Simulation summary

Within r²SCAN with HSE06 band edges, an interstitial nickel atom in cubic diamond (C) (remark: further charges may be stable) is found to have an emission peak if radiative (electron capture at charge +1) of 3.94 eV.